Calculated properties

r²SCAN+rVV10 predicts that LaAsSe (space group P21/m) has a single-crystal elastic constant C44 of 37.5 GPa, a single-crystal elastic constant C55 of 35.8 GPa, a single-crystal elastic constant C66 of 68.0 GPa, a single-crystal elastic constant C15 of -4.3 GPa, a single-crystal elastic constant C25 of -2.0 GPa and a single-crystal elastic constant C35 of -5.0 GPa.

hybrid DFT (HSE06) predicts that Nb incorporated on the Ga sublattice (Nb_Ga) in monoclinic gallium oxide (Wyck. 4i, x/a = 0.34, y/b = 0, z/c = 0.19) (remark: further charges may be stable) has a 300 K emission peak width (FWHM) for capture of a VBM hole by the +1 charge state of 0.69 eV.

HSE06 on a learned potential's paths gives Mg vacancy (V_Mg) diffusion in monoclinic MgO6TeZn2 (space group #15) (ion charge: 2, path: the easiest) a migration energy ΔEm of 1.72 eV.

DFT (r2SCAN) predicts that Y2MnFeGe2C (space group Cm) has a net spin moment of 0.13 Bohr magnetons per atom.

HSEsol gives AgCuNiSn (space group R-3m) a N(E) within ~0.4 eV of EF of 0.318 states/eV per atom.

r²SCAN+rVV10 shifted to the HSE06 gap gives triclinic C32H32N6O2 (space group #2) a direct absorption onset at α = 1 μm⁻¹ of 3.56 eV, a calculated onset energy in excess of the band gap Eg of 0.02 eV, a direct absorption onset at α = 10 μm⁻¹ of 4.31 eV, a linear absorption coefficient (direct transitions, 589 nm) of 0.00 per μm and an ideal solar cell efficiency for a 0.5 μm thick absorber with direct absorption only of 0.9 %.

DFT (r2SCAN) gives CaGd2Te4 (space group C2/m) a heat of formation of -1.73 eV atom⁻¹.

DFT-PBEsol predicts that tetragonal F4La2S2Sr (space group #139) (under biaxial strain of +1% in the (001) plane, other dimensions fixed) has a lowest q = 0 optical phonon frequency ν_opt (minus sign if imaginary) of 70.44 cm^-1.